Calculated properties

r²SCAN run on NbBe3N3 [P-3m1, no. 164] finished: theoretical density = 4.84 g/cm³, formation energy with respect to competing phases = 36 meV atom⁻¹, cohesive energy (E_coh) = 5.82 eV/atom
PBEsol run on L12 LaPd3 [Pm-3m], -3.6% biaxial strain in the (001) plane, other dimensions held finished: ρλ along the c-axis = 17.52 10⁻¹⁶ Ω m², strain-induced change in total energy = 45.99 meV atom⁻¹, average in-plane stress (σ_xx + σ_yy)/2 (tensile > 0) = -12.80 GPa
r²SCAN run on ordered Sr0.5Ca0.5ZrO3 [P42mc, no. 105] finished: average volume per atom = 13.4 A^3/atom
LDA run on Ti2CS [P63/mmc], at 2.5 GPa finished: N(E) within ~0.2 eV of E_F = 0.238 states/eV per atom
PBE run on V3As2 [P4/m, no. 83] finished: largest atom-resolved magnetic moment = 1.17 μB, saturation magnetization = 0.13 T, magnitude of the spin polarization at the Fermi level = 17 %, energy change from FM to the most stable non-FM ordering = 19 meV per magnetic atom
PBE run on CaMgTe2 [Pna21] finished: theoretical density = 3.64 g/cm³, formation energy with respect to competing phases = 111 meV atom⁻¹, cohesive energy (E_coh) = 3.22 eV/atom
HSE06 run on CuSr2O2Cl [R-3m, no. 166] finished: calculated smallest valence-to-conduction band separation at the same k-point = 4.28 eV
r²SCAN+rVV10 run on WRb2NCl5 [I4/mmm, no. 139] finished: theoretical density = 3.71 g/cm³, formation energy with respect to competing phases = 2 meV atom⁻¹, cohesive energy (E_coh) = 3.97 eV/atom